| Crystal | Space group | Theory | Mass that the first step takes up as Mg [%] |
|---|---|---|---|
| Hf4Ni2O | Fd-3m | r2SCAN meta-GGA | 1.9 |